[r²SCAN] CaIr2SiAs (P4/nmm): number of 4p electrons per arsenic atom in filled states = 3.6, arsenic 4p band centre (filled states only, Fermi level at zero) = -4.84 eV
[r²SCAN] HfVIrAl (F-43m): distance to the convex hull = 0.0 meV per atom, energy of cohesion = 6.28 eV/atom, mass per unit volume = 11.75 g/cm^3, ΔHf (incl. SOC) = -0.844 eV/atom
[r²SCAN] Mo4N3 (P6_3/mmc), (0001) facet: surface formation energy = 2.00 J/m2
[PBEsol] Cd2InSn (P2_1/m): D(E) averaged from about 0.4 eV below to about 0.4 eV above EF = 0.430 states/eV per atom, highest phonon frequency at q = 0 for the cell used in the calculation = 133.3 1/cm
[r²SCAN+rVV10] hexagonal rubidium antimonide (P6_3/mmc): calculated energy gap = 0.42 eV; vs lab value: Rb3Sb (β, Fm-3m): band gap 1.0 eV
[r²SCAN with HSE06 band edges] SrGa2Si2O8 (C2/c), Cr on Ga's site, site 8f at 0.13 0.07 0.88, in the growth that favours it most: defect formation energy E^f for a mid-gap Fermi level = 1.21 eV
[r²SCAN] CoRuAl2 (P4/mmm): spectral position of the reflectivity minimum = 670 nm, reflectivity at the dip = 43 %
[r²SCAN] ScCo5P3 (Pnma): PDOS(EF) of scandium 3d orbitals per eV per atom of Sc = 0.25, PDOS(EF) of cobalt 3d orbitals per eV per atom of Co = 0.36, PDOS(EF) of phosphorus 3p orbitals per eV per atom of P = 0.090
[r²SCAN+rVV10 shifted to the HSE06 gap] CsPH2 (Imm2): refractive index extrapolated to infinite wavelength = 1.76, optical dielectric constant = 3.11, index of refraction n for 589 nm light = 1.83, birefringence Δn at long wavelengths = 0.088, birefringence (λ = 589 nm) = 0.130, Abbe coefficient = 14
[r²SCAN+rVV10] C18H18Bi2Br6S4 (P-1): bulk modulus divided by modulus of rigidity = 1.78, longitudinal wave velocity = 2.63 km s⁻¹, transverse sound velocity = 1.49 km s⁻¹, average speed of sound = 1.66 km s⁻¹, Debye temperature (ΘD) = 202 K, minimum lattice thermal conductivity = 0.52 W/m-K
[r²SCAN] 12R-Ba4ZrRu3O12, neutral barium vacancy (V_{Ba}), 6c site (0, 0, 0.13), under Ba-rich conditions: formation energy = 6.23 eV
[r²SCAN+U] ferrotapiolite (iron(II) tantalate): dω/dP of the highest-frequency phonon = 4.4 cm-1/GPa, −∂ln ν/∂ln V for the topmost phonon mode = 1.01, minimum mode Grüneisen parameter γ_min (ω ≥ 50 cm-1) = -6.4, B0 = 205 GPa
[r²SCAN] Zr4ZnP (P4/mcc): PDOS(EF) of zirconium 4d orbitals per eV per atom of Zr = 0.90, PDOS(EF) of zinc 3d orbitals per eV per atom of Zn = 0.026, PDOS(EF) of phosphorus 3p orbitals per eV per atom of P = 0.12
[r²SCAN] HfZrRuPtSnTe (Pmm2): bulk modulus = 145 GPa
[r²SCAN] Fe8As (I4/mmm): PDOS(EF) of iron 3d orbitals per eV per atom of Fe = 0.55, PDOS(EF) of arsenic 4s orbitals per eV per atom of As = 0.038, PDOS(EF) of arsenic 4p orbitals per eV per atom of As = 0.26
[r²SCAN+rVV10] TlLaIn2Cl6 (R3): distance to the convex hull = 89 meV per atom, energy of cohesion = 3.69 eV/atom, mass per unit volume = 4.20 g/cm^3, ΔHf (incl. SOC) = -1.696 eV/atom
[r²SCAN] La2MnFeSi4 (Amm2): dNN(Fe–Si) = 2.40 Å, nearest-neighbour Si–Si distance = 2.40 Å, dNN(Mn–Si) = 2.41 Å, dNN(La–Si) = 3.19 Å
[r²SCAN] Ca4PdAg3 (P4/mmm): bare plasma frequency ωpl = 5.51 eV, vF,rms = 6.83 ×10⁵ m/s, bulk resistivity × electron mean free path = 12.7 ×10⁻¹⁶ Ω m², ωp,min = 5.40 eV, largest principal plasma frequency = 5.57 eV, resistivity × MFP along the best axis = 12.1 ×10⁻¹⁶ Ω m²
[r²SCAN+D3(BJ)] C26H12Se8 (P-1), at the lattice parameters of C26H12S8 (remark: doubtful): hole effective mass mh* harmonically averaged over directions = 0.823 m_e
[r²SCAN+SOC] FeCoGe4 (Cmmm): spin magnetization = 0.12 T
[r²SCAN+U] Ni3PtO2(BO3)2 (C2/m), absolute temperature 600 K: phonon frequency below which 50% of the heat is carried for a grain size of 100 nm = 109 1/cm, phonon frequency below which 90% of the heat is carried for a grain size of 100 nm = 225 1/cm
[r²SCAN+SOC] lisiguangite (BiCuPtS3), electrons in the conduction band (remark: The undoped crystal's own electrons and holes change the coefficient by 10 μV/K or more up to 10¹⁹ per cm³ at 600 K and up to 10²⁰ at 900 K, and the second set's often at heavier doping and lower temperature too. Those values hang on the gap, and on giving electrons and holes the same relaxation time. r2SCAN usually makes a gap too narrow): absolute Seebeck coefficient S(T = 600 K) at doping level N = 1e+18 cm⁻³ = -219 μV K⁻¹, absolute Seebeck coefficient S(T = 600 K) at doping level N = 1e+19 cm⁻³ = -386 μV K⁻¹, absolute Seebeck coefficient S(T = 600 K) at doping level N = 1e+20 cm⁻³ = -225 μV K⁻¹, absolute Seebeck coefficient S(T = 600 K) at doping level N = 1e+21 cm⁻³ = -96 μV K⁻¹
[PBEsol] RbMgAgTe2 (I-4m2) (remark: without LO-TO splitting): maximum zone-center phonon frequency (no LO-TO splitting) = 254 1/cm
[r²SCAN+rVV10] Ba5BiP2 (I4/mcm): elastic stiffness C11 = 58.2 GPa, elastic stiffness C12 = 20.2 GPa, elastic stiffness C13 = 15.5 GPa, elastic stiffness C33 = 48.0 GPa, elastic stiffness C44 = 17.7 GPa, elastic stiffness C66 = 23.9 GPa
[r²SCAN+rVV10] P42/mnm SnO2(110) on F-43m CdSe(110): separation work = 0.49 J/m2, shortest film–substrate distance = 2.23 Å, interface dipole (ID) = 0.77 eV
[r²SCAN+U] manganese oxyhydroxide (Pnma), absolute temperature 600 K: lattice component of thermal conductivity (κl) = 9.9 W/m-K, lattice thermal conductivity without isotope scattering = 9.9 W/m-K, κL at 100 nm grain size = 7.5 W/m-K, lattice thermal diffusivity (D_lat) = 2.7 mm²/s, isochoric heat capacity per unit volume = 3.74 MJ/(m³ K), heat-capacity-weighted relative anharmonic linewidth (% of phonon frequency) = 4.4
[PBEsol] K3AuI2 (I4/mmm): frequency of the lowest Γ-point optical mode (negative values denote imaginary frequencies) = 19.31 1/cm, mean clamped-ion dielectric constant = 3.263, isotropically averaged refractive index n(λ → ∞) = 1.806, optical birefringence (extraordinary minus ordinary) = -0.009
[r²SCAN+rVV10] Nb (110)/TiAl-ended Ti3AlC (001) interface: ideal work of separation (W_sep) = 3.31 J/m2, metal–substrate work of adhesion Wa (not exceeding 2σ_metal) = 3.31 J/m2, Young contact angle θY = 70 deg, vertical distance across the interface = 2.29 Å
[r²SCAN+U+rVV10] Cr2MoO8 (Cmm2): elastic stiffness C44 = 29.2 GPa, elastic stiffness C55 = 16.6 GPa, elastic stiffness C66 = 57.3 GPa
[HSE06] Pt5InAs (P4/mmm): calculated electronic band gap Eg with SOC included = 0.00 eV
[r²SCAN with HSE06 band edges] Bi2PdZrO6 (C2), zirconium-site manganese (Mn_{Zr}) (remark: further charges may be stable; Its formation energy is below zero at every Fermi level, so either the crystal takes up this defect in bulk, or a competing phase that would limit it isn't listed): (+3/0) level relative to the valence band maximum = 0.01 eV, (+3/0) level's depth below the conduction band minimum = 2.61 eV
[r²SCAN+rVV10 shifted to the HSE06 gap] C8H5NO6 (C2/c): optical absorption edge at 1 μm⁻¹ (direct transitions only) = 4.51 eV, calculated absorption onset energy minus bandgap = 0.00 eV, optical absorption edge at 10 μm⁻¹ (direct transitions only) = 4.60 eV, direct optical absorption coefficient α at λ = 589 nm = 0.00 per μm, ideal solar cell efficiency for a 0.5 μm thick absorber with direct absorption only = 0.0 %